[r2SCAN] 4H-Ge in P63/mmc, hexagonal, sheared by +1.5% between the [0001] and [11-20] axes (remark: without LO-TO splitting): maximum zone-center phonon frequency (no LO-TO splitting) = 297 cm⁻¹ [lab value: unstrained Ge (diamond, Fd-3m): highest zone-centre phonon = 300.7 cm⁻¹ (single crystal, 298 K, Raman scattering)]
[HSE06] amorphous HfO2, Sc on Hf's site, mean over sites (remark: this method missed its lab check; a learned potential made the glass): 0 → -1 charge transition level above the valence band top, atoms fixed in the relaxed structure of charge state 0 = 2.82 eV, vertical trap depth below the conduction band edge for q = 0 → -1 = 2.83 eV
[HSE06 with r2SCAN's spin-orbit shift] BiClTe/WSi2N4 heterobilayer: computed band gap E_g of WSi2N4 = 2.73 eV
[r2SCAN] RuPtGaAl in Pmmm: perceptual lightness L* = 75, redness (a*) = -3, b* = 5, CIELAB chroma C* = 6